Simulation summary

With r²SCAN, we obtain for Hf₂Ni₂Cu₂InAl (space group P4̄m2, tetragonal) a worst-axis resistivity scaling figure of merit ρ0 × λ of 18.8 ×10⁻¹⁶ Ω m². With r2SCAN+rVV10, we obtain for InAl₃Te₄ (space group P6₃mc, hexagonal) (T/K = 600) a median phonon group velocity (heat-carrying modes, minimum-κ direction) of 1.2 km s⁻¹ and a median phonon scattering time for heat-carrying modes in the direction of poorest heat conduction of 33 ps. Calculations on the Pb₄SnSSe₄ (112̄0) surface (space group R3m, rhombohedral) (6.4 Å thick) with rev-vdW-DF2 yield an E_vac − E_CBM of 4.11 eV. Calculations on AgGaSnS₄ (space group I4̄, tetragonal) with r2SCAN+rVV10 yield an electron mass m* in the basal (ab) plane of 0.25 m0 and an electron mass parallel to the c-axis of 0.32 m0. With r²SCAN, we obtain for Ba₃CaGe₂ (space group Ibam, orthorhombic) a mean Bader charge on barium atoms of 1.10 e, a mean Bader charge on calcium atoms of 1.29 e and a mean Bader charge on germanium atoms of -2.30 e. With r²SCAN, we obtain for the Ti₄Mn₂InSn (001) surface (space group P4̄m2, tetragonal) a specific surface energy of 1.52 J/m². With r²SCAN, we obtain for the Zr₄Mn₃Fe₃Co₂ (102) surface (space group Amm2, orthorhombic) a specific surface energy of 2.21 J/m². Calculations on HfPd₈Ga₂ (space group C2/m, monoclinic) with r²SCAN yield an EFG tensor eigenvalue Vzz for Hf of -4.24 ×10²¹ V/m², an EFG asymmetry parameter η at the Hf site of 0.41, a modulus of the hafnium nuclear quadrupole coupling e²Qq/h of 345 MHz, a highest nuclear quadrupole resonance frequency of hafnium of 72.7 MHz, an EFG tensor eigenvalue Vzz for Ga of 4.42 ×10²¹ V/m² and an EFG asymmetry parameter η at the Ga site of 0.70. Calculations on B20 RuGe (space group P2₁3, cubic) (uniaxial strain ∥ [001]: +0.75%) with GGA-PBEsol yield an E(ε) − E(0) of 0.347 meV per atom and a uniaxial normal stress (compression negative) of 1.131 GPa. Calculations on MnAgCuAl (space group F4̄3m, cubic) (-2% isotropic strain within the (001) plane) with GGA-PBEsol yield a μ_orb of the most magnetic element of 0.002 μ_B, an E(ε) − E(0) of 0.330 meV per atom and a mean in-plane normal stress in the tension-positive convention of -0.418 GPa. Calculations on Ni₃Mn₉O₁₆ (space group P1, triclinic) with r2SCAN+U yield a mean atomic volume of 10.8 Å^3/atom. Calculations on VAu (space group Pm3̄m, cubic) with PET-OMat-S (machine-learned potential) (remark: without LO-TO splitting) yield a maximum zone-center phonon frequency (no LO-TO splitting) of 159 cm-1. With r2SCAN+rVV10, we obtain for Ru(0001) (P6₃/mmc) covered by Y₅Ge₃(0001) (P6₃/mcm) a W_sep of 3.22 J/m², a closest atomic contact across the interface of 2.45 Å and a CPD of -1.75 eV. With r²SCAN, we obtain for Sr₇Ga₁₆CrTe₁₆Se₁₆ (space group P2, monoclinic) a mean atomic volume of 30.5 Å^3/atom. With r2SCAN+rVV10, we obtain for LaY₂Bi₃ (space group P3̄m1, trigonal) a number of electrons in occupied 6p states per Bi atom of 3.8 and an occupied Bi 6p band center relative to the Fermi level of -2.10 eV. Calculations on the La₃MgAlS₇ (101̄0) surface (space group P6₃, hexagonal) (S termination above S and La) with r²SCAN yield a specific surface energy of 0.82 J/m².